Calculated properties

Formula	Symmetry	Functional	Computed VBM–CBM gap [eV]
C2H8B2F6LiNO	Cmcm	r2SCAN+rVV10	7.79
MnEu2Si2O7	P-42_1m	HSE06	2.14